Calculated properties

gadolinium nickel chloride Gd6NiCl10 (space group P-1); r2SCAN+rVV10; energy above hull: 5 meV/atom; cohesive energy: 4.75 eV/atom; density: 4.84 g/cm³
scandium hafnium silicide Sc3Hf2Si4 (space group P41212); DFT-r2SCAN; mean Bader basin volume (Sc): 11.7 Å³; mean Bader basin volume (Hf): 15.6 Å³; mean Bader basin volume (Si): 24.9 Å³
Li3GaB2O6 (space group P-1); DFT-r2SCAN; electron Frohlich coupling: 2.34; electron polaron binding: 191 meV; electron polaron mass: 1.0 m_e; hole Frohlich coupling: 9.08; mean longitudinal polar phonon: 79 meV
yttrium bismuth antimonide Y3BiSb2 (space group Immm); r2SCAN+rVV10; band centre from the Fermi level (filled shells, Sb 5s): -9.20 eV; electrons per atom (filled shells, Sb 5p): 3.9; band centre from the Fermi level (filled shells, Sb 5p): -2.34 eV
silver magnesium indium sulfide AgMg2InS4 (space group Cm); DFT-HSE06; theoretical least direct gap: 1.72 eV
Fe-Ir compound Fe5Ir3 (space group Cmmm); DFT-r2SCAN (remark: metallic, and in good metals electrons carry most of the heat); bulk over shear modulus: 2.06; longitudinal sound speed: 5.38 km/s; transverse sound speed: 2.92 km/s; mean sound speed: 3.26 km/s; Debye temperature: 410 K; minimum lattice thermal conductivity: 1.1 W/(m K)
amorphous gallium-germanium-sulfur (14 at.% Ga, 23 at.% Ge and 63 at.% S); a learned potential; density: 2.993 g/cm³; number density: 38.620 atoms/nm³; mean coordination: 2.832
ScCu4ZnAl2 (space group R-3m); DFT-r2SCAN; field gradient Vzz (Sc): -1.77 ×10²¹ V/m²; field gradient's asymmetry (Sc): 0.00; quadrupole coupling size (Sc): 9.41 MHz; highest NQR line (Sc): 2.02 MHz; field gradient Vzz (Zn): 0.07 ×10²¹ V/m²; field gradient's asymmetry (Zn): 0.00
calcium cobalt carbide CaCo2C2 (space group I4/mmm); DFT-r2SCAN; resistivity times mean free path along worst axis: 18.4 ×10⁻¹⁶ Ω m²
silver nickel manganese sulfide Ag2NiMn2S6 (space group C2/m); DFT-r2SCAN; magnon bandwidth: 145 meV
Ag2SrSiS4 (space group I-42m); TASK; theoretical excess of the least direct gap over the band gap in TASK: 0.54 eV
CsCoHP3O10 (space group C2); DFT-HSE06; theoretical least direct gap: 2.98 eV
C11H10N2O2 (space group Cc); r2SCAN+rVV10; distance to the next valence band: 0.00 eV
sodium mercury chloride NaHgCl3 (space group Pnma); r2SCAN+rVV10 (remark: has imaginary modes; without LO-TO splitting); top optical phonon: 345 cm⁻¹
C9H12LiNO3 (space group P-1); r2SCAN+rVV10; elastic constant (C24): 3.7 GPa; elastic constant (C25): -1.3 GPa; elastic constant (C26): 1.9 GPa; elastic constant (C34): -0.8 GPa; elastic constant (C35): 4.3 GPa; elastic constant (C36): -0.2 GPa
TaMnIrZn (space group I-4m2); DFT-r2SCAN; volume: 15 Å³ per atom
Hf2CN4 (space group P-3m1), H interstitial, optimal growth conditions for forming the defect; r2SCAN with HSE06 band edges; formation energy with Fermi level at valence band top (charge +1): -0.44 eV; formation energy with Fermi level at valence band top (charge -1): 3.81 eV
Sr3MgSe4 (space group P4/mmm); r2SCAN+rVV10; density: 4.43 g/cm³; energy above competing phases: 88 meV/atom; cohesive energy: 4.38 eV/atom
zinc-blende ZnTe, interstitial Mg diffusion, charge state +2; RPA+ on r2SCAN's orbitals (remark: this method missed its lab check); migration barrier (in all three dimensions): 0.57 eV
Sr3S5H4 (space group P-3m1); r2SCAN+rVV10 shifted to the HSE06 gap; refractive index at long wavelengths: 1.86; electronic permittivity: 3.46; refractive index at 589 nm: 1.91; birefringence at long wavelengths: 0.011; birefringence at 589 nm: 0.021; Abbe number: 24
In5Se5Br (space group Pmn21); r2SCAN+rVV10; shear modulus: 17.5 GPa; Young's modulus: 45.4 GPa; Poisson ratio: 0.29; density: 5.92 g/cm³; hydrostatic bulk modulus: 35.5 GPa; universal anisotropy index: 0.73
Sc-Ni-Zn compound Sc2Ni2Zn (space group P4/mbm); DFT-r2SCAN; plasma frequency: 4.06 eV; rms Fermi velocity: 3.59 ×10⁵ m/s; resistivity times mean free path: 12.0 ×10⁻¹⁶ Ω m²; lowest plasma frequency: 3.69 eV; highest plasma frequency: 4.23 eV; resistivity times mean free path along best axis: 11.9 ×10⁻¹⁶ Ω m²
Mg-Ag compound Mg5Ag (space group P4/mmm); DFT-r2SCAN; energy of formation: -0.1 eV per atom
K2NiF4-type ZrBa2O4, vacancy on the O sublattice, 4e Wyckoff site, (x, y, z) = (0, 0, 0.16); r2SCAN with HSE06 band edges (remark: further charges may be stable); emission width at 300 K (hole capture at charge +1): 0.53 eV